[r2SCAN] Ba2PtH6 (Cmce): density = 5.47 g/cm³, energy above competing phases = 73 meV/atom, cohesive energy = 3.24 eV/atom
[r²SCAN+rVV10] SnMgNa₂S₄ (P2/m): density = 3.30 g/cm³, energy above competing phases = 3 meV/atom, cohesive energy = 3.69 eV/atom
[r2SCAN] PdRb₂ClF₃ (P1): density = 3.71 g/cm³, energy above competing phases = 31 meV/atom, cohesive energy = 3.52 eV/atom
[r²SCAN+rVV10] RuBa₂ (Fm-3m), non-spin-polarized: density = 6.24 g/cm³, cohesive energy = 3.28 eV/atom, states at Fermi level = 0.316 per eV per atom
[r2SCAN] NbZrN₂ (R-3m): density = 7.76 g/cm³, cohesive energy = 6.95 eV/atom, states at Fermi level = 0.35 per eV per atom
[r²SCAN+rVV10] TaRbS₃ (P6₃mc): density = 4.67 g/cm³, energy above competing phases = 9 meV/atom, cohesive energy = 4.99 eV/atom
[r2SCAN] sodium hexafluorohafnate(IV) (P2₁/c): density = 4.78 g/cm³, energy above competing phases = 1 meV/atom, cohesive energy = 5.19 eV/atom
[r2SCAN] CaO₆ (I4₁/amd): density = 2.06 g/cm³, energy above competing phases = 206 meV/atom, cohesive energy = 3.47 eV/atom
[r2SCAN] AuLuGe (F-43m), non-spin-polarized: density = 11.28 g/cm³, cohesive energy = 4.66 eV/atom, states at Fermi level = 0.01 per eV per atom
[r2SCAN] strontium niobium oxynitride (P4mm): density = 5.36 g/cm³, cohesive energy = 6.27 eV/atom
[r2SCAN] CdBa₂O₂S (R3m): density = 5.37 g/cm³, energy above competing phases = 29 meV/atom, cohesive energy = 4.45 eV/atom
[r2SCAN] Be₂CaO₃ (Cmc2₁): density = 3.24 g/cm³, energy above competing phases = 48 meV/atom, cohesive energy = 6.04 eV/atom
[r²SCAN+rVV10] Sn₂SrAs₂ (R-3m): density = 5.71 g/cm³, cohesive energy = 3.60 eV/atom, states at Fermi level = 0.18 per eV per atom
[r2SCAN] GdRuB2 (Pnma): density = 9.20 g/cm³, cohesive energy = 6.26 eV/atom, states at Fermi level = 0.57 per eV per atom
[r2SCAN] Ni₆CeSi₂ (Cmcm): density = 7.36 g/cm³, cohesive energy = 4.98 eV/atom, states at Fermi level = 0.83 per eV per atom
[PBE] Cu₂TiSc₂Si₃ (Cmcm): density = 4.65 g/cm³, cohesive energy = 4.91 eV/atom, states at Fermi level = 0.78 per eV per atom
[r2SCAN] Pb₂Li₄CsCl₁₃ (P-1): density = 3.37 g/cm³, energy above competing phases = 36 meV/atom, cohesive energy = 2.96 eV/atom
[r²SCAN+rVV10] IrNaS₂ (R-3m): density = 6.63 g/cm³, energy above competing phases = 14 meV/atom, cohesive energy = 4.56 eV/atom
[r²SCAN+U] CrAlK₂F₆ (Fm-3m): density = 3.19 g/cm³, energy above competing phases = 177 meV/atom
[r²SCAN+U] CsFeCl3F (Pmma): density = 3.46 g/cm³
[PBE] half-Heusler MgLiSb (F-43m): density = 3.44 g/cm³, energy above competing phases = -76 meV/atom, cohesive energy = 2.51 eV/atom
[r2SCAN] PbTlDySr (P4mm): density = 9.17 g/cm³, energy above competing phases = 100 meV/atom, states at Fermi level = 0.51 per eV per atom
[r2SCAN] Hf3N4 (C2/m): density = 10.69 g/cm³, energy above competing phases = -86 meV/atom, cohesive energy = 7.34 eV/atom; vs measured: Hf3N4 (cubic (c-Hf3N4), I-43d): density 13.06 g/cm³
[r2SCAN] ZnPtC₂N₂ (C2/c): density = 4.83 g/cm³, energy above competing phases = 293 meV/atom, cohesive energy = 5.25 eV/atom